First-principles data

| Crystal | Space group | Functional | Result |
|---|---|---|---|
| CrSe2 | Pa-3 | DFT-r2SCAN | cell volume V 229.4 Å³; number of formula units Z 4 |
| Cs3Sb2Br9 | P-3m1 | DFT-r2SCAN | cell volume V 540.5 Å³; number of formula units Z 1 |
| NbHfN2 | P4/mmm | DFT-PBE | cell volume V (Z = 1) 45.38 Å³; volume per atom 11.35 Å³ |
| TiWCu2Rh2 | Imm2 | PET-OMat-S (machine-learned potential) | cell volume V (12 atoms) 170.0 Å³ |
| HfTiIr2Si4 | Pm | DFT-r2SCAN | cell volume V 117.7 Å³; number of formula units Z 1; volume per atom 14.71 Å³ |
| NiS | Fm-3m | DFT-r2SCAN | cell volume V (Z = 4) 104.1 Å³ |
| SbTaO4 | Cmc21 | DFT-PBEsol | cell volume V 329.1 Å³; number of formula units Z 4 |
| β-LiAsSe2 | - | r2SCAN+rVV10 | cell volume V (16 atoms) 351.0 Å³ |
| ZrNbGe2O8 | I-4m2 | MACE-MPA-0 (machine-learned potential) | cell volume V 284.7 Å³; number of atoms in the cell 24 |
| La3ScTi5Ga6 | F222 | MACE-MPA-0 (machine-learned potential) | cell volume V (Z = 4) 1327 Å³ |
| Fe2Ti5GeC5 | P4/mmm | DFT-PBEsol | cell volume V (13 atoms) 135.7 Å³ |
| Ti5NbC6 | C2/m | PET-OMat-S (machine-learned potential) | cell volume V (Z = 2) 249.9 Å³ |